Simulation summary

| compound | space group | method | result |
|---|---|---|---|
| Mg3Rh2Pt | Cmmm | DFT (r2SCAN) | rigidity modulus 63.6 GPa; Young modulus 164 GPa; Poisson ratio 0.29; theoretical density 8.79 g/cm³; inverse volume compressibility 131 GPa; Ranganathan–Ostoja-Starzewski anisotropy index 0.65 |
| AgAlSnS4 | I-4 | PET-OMat-S+D3(BJ) (machine-learned potential) | lowest ω_opt(Γ) (< 0 if imaginary) 50.03 cm-1; mean κ_lat (T = 300 K) 2.252 W/(m K); in-plane (⊥ c) lattice thermal conductivity at 300 K 2.248 W/(m K); lattice contribution to the c-axis thermal conductivity at 300 K 2.261 W/(m K); κl,avg (300 K, no isotope scattering) 2.276 W/(m K) |